Computed values

| formula | space group | method | result | expt. |
|---|---|---|---|---|
| RbLiBeCl4 | I222 | DFT (PBE) | ρ 2.04 g/cm3; signed distance to the hull of all other phases (positive above) -6 meV atom⁻¹; cohesive energy E_c 3.47 eV per atom | - |
| Mg5Ag intermetallic | P-6m2 | r2SCAN meta-GGA | ρ 3.00 g/cm3; signed distance to the hull of all other phases (positive above) 58 meV atom⁻¹; cohesive energy E_c 1.94 eV per atom; density of states at the Fermi energy 0.26 per eV per atom | - |
| NiRhIr6 intermetallic | Fm-3m | r2SCAN meta-GGA | ρ 19.72 g/cm3; signed distance to the hull of all other phases (positive above) 39 meV atom⁻¹; cohesive energy E_c 6.58 eV per atom; density of states at the Fermi energy 0.79 per eV per atom | - |
| calcium titanium hydride (CaTiH3) | Pm-3m | DFT (PBE) | ρ 2.74 g/cm3; signed distance to the hull of all other phases (positive above) 121 meV atom⁻¹; cohesive energy E_c 3.17 eV per atom | - |
| niobium sulfide (Nb3S4) | P63/m | r2SCAN meta-GGA | ρ 4.95 g/cm3; signed distance to the hull of all other phases (positive above) -65 meV atom⁻¹; cohesive energy E_c 5.75 eV per atom; density of states at the Fermi energy 0.48 per eV per atom | - |
| strontium lanthanum cobalt oxide (SrLa3Co2O8) | Cm | PBE+U | ρ 6.57 g/cm3 | - |
| mercury chromium fluoride (HgCrF8) | Cmmm | r2SCAN+rVV10 | ρ 5.18 g/cm3; signed distance to the hull of all other phases (positive above) 74 meV atom⁻¹; cohesive energy E_c 3.10 eV per atom | - |
| cesium copper mercury sulfide (CsCuHg2S3) | P42/mmc | r2SCAN meta-GGA | ρ 6.41 g/cm3; cohesive energy E_c 2.56 eV per atom; density of states at the Fermi energy 0.01 per eV per atom | - |
| VBr2 | P-3m1 | r2SCAN+rVV10 | ρ 4.64 g/cm3; signed distance to the hull of all other phases (positive above) -181 meV atom⁻¹; cohesive energy E_c 3.91 eV per atom | density 4.58 g/cm³ (hexagonal), cohesive energy 3.81 eV per atom (heats of formation) |
| lithium chromium oxide (LiCr3O4) | Cmmm | r2SCAN+U | ρ 4.17 g/cm3 | - |
| BaSb2O4 | C2/c | r2SCAN+rVV10 | ρ 6.11 g/cm3; signed distance to the hull of all other phases (positive above) 34 meV atom⁻¹; cohesive energy E_c 4.73 eV per atom | - |
| cubic cesium trichlorostannate | Pm-3m | r2SCAN+rVV10 | ρ 3.53 g/cm3; signed distance to the hull of all other phases (positive above) 27 meV atom⁻¹; cohesive energy E_c 3.33 eV per atom | CsSnCl3 (monoclinic, P21/c): density 3.46 g/cm³ (single crystal, X-ray density) |
| lithium nickel iron fluoride (Li3NiFe5F18) | P321 | r2SCAN+U | ρ 3.85 g/cm3 | - |
| WHg2P2S2 | P3m1 | r2SCAN+rVV10 | ρ 8.04 g/cm3; signed distance to the hull of all other phases (positive above) 30 meV atom⁻¹; cohesive energy E_c 3.67 eV per atom | - |
| thorium zinc germanide (ThZnGe) | P63/mmc | r2SCAN meta-GGA | ρ 9.48 g/cm3; signed distance to the hull of all other phases (positive above) -46 meV atom⁻¹; cohesive energy E_c 4.45 eV per atom; density of states at the Fermi energy 0.21 per eV per atom | - |
| Ta2AuBe3 intermetallic | P63/mmc | r2SCAN meta-GGA | ρ 12.68 g/cm3; cohesive energy E_c 5.33 eV per atom; density of states at the Fermi energy 0.62 per eV per atom | - |